Computed values

r2SCAN+rVV10 gives cubic Al8 As7 Bi1 (F-43m) a cell volume (Z = 4) of 1519 Å³.

GGA-PBE gives cubic Ca1 O4 Y2 (Fd-3m) a cell volume of 898.2 Å³, a number of formula units Z of 8 and a volume per atom of 16.04 Å³.